Calculated properties

At the HSE06 level, Ti on Hf's site next to interstitial N in monoclinic HfO2 [P21/c] (remark: Ti_Hf–N_i can rearrange into a lower defect) shows a metastable transition level above valence band (-1/-2) of 4.10 eV and a metastable transition level below conduction band (-1/-2) of 1.58 eV.